DFT results

At the DFT (r2SCAN) level, Ba2SrCa7 [Cmmm] shows a volume of the conventional unit cell of 994.4 Å³ and a number of atoms in the cell of 20.
At the DFT (r2SCAN) level, Ge2BiSb3Te8 [Pm] shows a unit cell volume (14 atoms) of 439.8 Å³.